DFT results

crystal & space group & theory & result \\
\hline
Ta4CN & C2/m & r2SCAN meta-GGA & states at the Fermi level per eV per atom of its element (Ta 5d) 0.52; states at the Fermi level per eV per atom of its element (C 2p) 0.060; states at the Fermi level per eV per atom of its element (N 2p) 0.069 \\
Sr$_{3}$LaAl$_{8}$ & No. 156 & r2SCAN meta-GGA & states at the Fermi level per eV per atom of its element (La 5d) 0.82; states at the Fermi level per eV per atom of its element (La 4f) 0.093; states at the Fermi level per eV per atom of its element (Sr 4d) 0.48; states at the Fermi level per eV per atom of its element (Al 3p) 0.34 \\
BaIn$_{3}$Bi & No. 107 & r2SCAN+rVV10 & states at the Fermi level per eV per atom of its element (Ba 5d) 0.26; states at the Fermi level per eV per atom of its element (In 5s) 0.12; states at the Fermi level per eV per atom of its element (In 5p) 0.25; states at the Fermi level per eV per atom of its element (Bi 6s) 0.041; states at the Fermi level per eV per atom of its element (Bi 6p) 0.34 \\
SrCaPd & No. 14 & r2SCAN meta-GGA & states at the Fermi level per eV per atom of its element (Sr 4d) 0.43; states at the Fermi level per eV per atom of its element (Ca 3d) 0.39; states at the Fermi level per eV per atom of its element (Pd 4d) 0.083 \\
Rh$_{3}$Tl$_{2}$S$_{2}$ & No. 166 & r2SCAN meta-GGA & states at the Fermi level per eV per atom of its element (Rh 4d) 0.79; states at the Fermi level per eV per atom of its element (Tl 6s) 0.14; states at the Fermi level per eV per atom of its element (Tl 6p) 0.34; states at the Fermi level per eV per atom of its element (S 3p) 0.28 \\
MgIn$_{19}$ & No. 123 & r2SCAN meta-GGA & states at the Fermi level per eV per atom of its element (In 5s) 0.13; states at the Fermi level per eV per atom of its element (In 5p) 0.28 \\
Sc$_{8}$RhAu$_{2}$ & No. 12 & r2SCAN meta-GGA & states at the Fermi level per eV per atom of its element (Sc 3d) 0.41; states at the Fermi level per eV per atom of its element (Rh 4d) 0.13; states at the Fermi level per eV per atom of its element (Au 5d) 0.042 \\
La$_{3}$Pt$_{4}$Ge$_{2}$ & No. 12 & r2SCAN meta-GGA & states at the Fermi level per eV per atom of its element (La 5d) 0.49; states at the Fermi level per eV per atom of its element (La 4f) 0.088; states at the Fermi level per eV per atom of its element (Pt 5d) 0.28; states at the Fermi level per eV per atom of its element (Ge 4s) 0.040; states at the Fermi level per eV per atom of its element (Ge 4p) 0.78 \\
Ni$_{4}$GeSi$_{3}$ & No. 6 & r2SCAN meta-GGA & states at the Fermi level per eV per atom of its element (Ni 3d) 0.27; states at the Fermi level per eV per atom of its element (Ge 4s) 0.053; states at the Fermi level per eV per atom of its element (Ge 4p) 0.19; states at the Fermi level per eV per atom of its element (Si 3p) 0.18 \\
Ag$_{4}$MgPd$_{3}$O$_{8}$ & No. 12 & r2SCAN meta-GGA & states at the Fermi level per eV per atom of its element (Ag 4d) 0.048; states at the Fermi level per eV per atom of its element (Pd 4d) 0.61; states at the Fermi level per eV per atom of its element (O 2p) 0.19 \\
Co$_{3}$RuSb$_{8}$ & No. 10 & r2SCAN meta-GGA & states at the Fermi level per eV per atom of its element (Co 3d) 0.41; states at the Fermi level per eV per atom of its element (Ru 4d) 0.16; states at the Fermi level per eV per atom of its element (Sb 5s) 0.013; states at the Fermi level per eV per atom of its element (Sb 5p) 0.11 \\
Ba$_{4}$IrBr$_{4}$ & No. 12 & r2SCAN+rVV10 & states at the Fermi level per eV per atom of its element (Ba 5d) 0.58; states at the Fermi level per eV per atom of its element (Ir 5d) 0.060; states at the Fermi level per eV per atom of its element (Br 4p) 0.031 \\
Sr$_{2}$Rh$_{3}$Sb$_{2}$ & No. 12 & r2SCAN meta-GGA & states at the Fermi level per eV per atom of its element (Sr 4d) 0.26; states at the Fermi level per eV per atom of its element (Rh 4d) 0.72; states at the Fermi level per eV per atom of its element (Sb 5s) 0.025; states at the Fermi level per eV per atom of its element (Sb 5p) 0.40 \\
Ho$_{4}$Zn$_{5}$Ge$_{6}$ & No. 36 & r2SCAN meta-GGA & states at the Fermi level per eV per atom of its element (Ho 5d) 0.11; states at the Fermi level per eV per atom of its element (Zn 3d) 0.004; states at the Fermi level per eV per atom of its element (Ge 4s) 0.007; states at the Fermi level per eV per atom of its element (Ge 4p) 0.082 \\
Sc6PSe3S2 & C2/m & r2SCAN meta-GGA & states at the Fermi level per eV per atom of its element (Sc 3d) 0.78; states at the Fermi level per eV per atom of its element (P 3p) 0.031; states at the Fermi level per eV per atom of its element (Se 4p) 0.063; states at the Fermi level per eV per atom of its element (S 3p) 0.039 \\
Sr$_{3}$Ca$_{4}$Ag$_{4}$ & No. 71 & r2SCAN meta-GGA & states at the Fermi level per eV per atom of its element (Sr 4d) 0.79; states at the Fermi level per eV per atom of its element (Ca 3d) 0.61; states at the Fermi level per eV per atom of its element (Ag 4d) 0.025 \\
Y$_{2}$CuGe & No. 38 & r2SCAN meta-GGA & states at the Fermi level per eV per atom of its element (Y 4d) 0.71; states at the Fermi level per eV per atom of its element (Cu 3d) 0.088; states at the Fermi level per eV per atom of its element (Ge 4s) 0.008; states at the Fermi level per eV per atom of its element (Ge 4p) 0.12 \\
NbRhGa & No. 187 & r2SCAN meta-GGA & states at the Fermi level per eV per atom of its element (Nb 4d) 0.66; states at the Fermi level per eV per atom of its element (Rh 4d) 0.31; states at the Fermi level per eV per atom of its element (Ga 4s) 0.017; states at the Fermi level per eV per atom of its element (Ga 4p) 0.19 \\
PrPdGa & No. 62 & r2SCAN meta-GGA & states at the Fermi level per eV per atom of its element (Pr 5d) 0.73; states at the Fermi level per eV per atom of its element (Pd 4d) 0.17; states at the Fermi level per eV per atom of its element (Ga 4s) 0.044; states at the Fermi level per eV per atom of its element (Ga 4p) 0.63 \\
Fe$_{7}$Pt$_{6}$ & No. 166 & r2SCAN meta-GGA & states at the Fermi level per eV per atom of its element (Fe 3d) 0.52; states at the Fermi level per eV per atom of its element (Pt 5d) 0.33 \\
CaFe$_{6}$Ge$_{6}$ & No. 71 & r2SCAN meta-GGA & states at the Fermi level per eV per atom of its element (Ca 3d) 0.15; states at the Fermi level per eV per atom of its element (Fe 3d) 0.34; states at the Fermi level per eV per atom of its element (Ge 4s) 0.018; states at the Fermi level per eV per atom of its element (Ge 4p) 0.097 \\
Nb$_{5}$MoSb$_{2}$ & No. 115 & r2SCAN meta-GGA & states at the Fermi level per eV per atom of its element (Nb 4d) 0.45; states at the Fermi level per eV per atom of its element (Mo 4d) 0.49; states at the Fermi level per eV per atom of its element (Sb 5s) 0.007; states at the Fermi level per eV per atom of its element (Sb 5p) 0.052 \\
Ta$_{2}$MnCo$_{3}$ & No. 166 & r2SCAN meta-GGA & states at the Fermi level per eV per atom of its element (Ta 5d) 0.77; states at the Fermi level per eV per atom of its element (Mn 3d) 0.50; states at the Fermi level per eV per atom of its element (Co 3d) 1.27 \\
YPd$_{5}$Sn$_{2}$ & No. 71 & r2SCAN meta-GGA & states at the Fermi level per eV per atom of its element (Y 4d) 0.29; states at the Fermi level per eV per atom of its element (Pd 4d) 0.23; states at the Fermi level per eV per atom of its element (Sn 5s) 0.058; states at the Fermi level per eV per atom of its element (Sn 5p) 0.57 \\
LaNbRu$_{2}$ & No. 123 & r2SCAN meta-GGA & states at the Fermi level per eV per atom of its element (La 5d) 0.76; states at the Fermi level per eV per atom of its element (La 4f) 0.15; states at the Fermi level per eV per atom of its element (Nb 4d) 0.77; states at the Fermi level per eV per atom of its element (Ru 4d) 0.64 \\
BaSr$_{2}$In & No. 71 & r2SCAN meta-GGA & states at the Fermi level per eV per atom of its element (Ba 5d) 0.68; states at the Fermi level per eV per atom of its element (Sr 4d) 0.91; states at the Fermi level per eV per atom of its element (In 5s) 0.031; states at the Fermi level per eV per atom of its element (In 5p) 0.96 \\
AgZn$_{3}$Al$_{2}$ & No. 26 & r2SCAN meta-GGA & states at the Fermi level per eV per atom of its element (Ag 4d) 0.061; states at the Fermi level per eV per atom of its element (Zn 3d) 0.011; states at the Fermi level per eV per atom of its element (Al 3p) 0.29 \\
CuNiO2 & P63/mmc & r2SCAN+U & states at the Fermi level per eV per atom of its element (Cu 3d) 0.27; states at the Fermi level per eV per atom of its element (Ni 3d) 0.35; states at the Fermi level per eV per atom of its element (O 2p) 0.41 \\
La2Rh3IrGa4 & P-4m2 & r2SCAN meta-GGA & states at the Fermi level per eV per atom of its element (La 5d) 0.50; states at the Fermi level per eV per atom of its element (La 4f) 0.068; states at the Fermi level per eV per atom of its element (Rh 4d) 0.39; states at the Fermi level per eV per atom of its element (Ir 5d) 0.19; states at the Fermi level per eV per atom of its element (Ga 4s) 0.053; states at the Fermi level per eV per atom of its element (Ga 4p) 0.34 \\
SrAuSi & P213 & r2SCAN meta-GGA & states at the Fermi level per eV per atom of its element (Sr 4d) 0.22; states at the Fermi level per eV per atom of its element (Au 5d) 0.059; states at the Fermi level per eV per atom of its element (Si 3p) 0.26 \\
Ca$_{2}$MnCrN$_{4}$ & No. 59 & r2SCAN meta-GGA & states at the Fermi level per eV per atom of its element (Ca 3d) 0.017; states at the Fermi level per eV per atom of its element (Mn 3d) 0.11; states at the Fermi level per eV per atom of its element (Cr 3d) 0.11; states at the Fermi level per eV per atom of its element (N 2p) 0.031 \\
V$_{3}$As$_{2}$ & No. 83 & r2SCAN meta-GGA & states at the Fermi level per eV per atom of its element (V 3d) 0.63; states at the Fermi level per eV per atom of its element (As 4s) 0.006; states at the Fermi level per eV per atom of its element (As 4p) 0.093 \\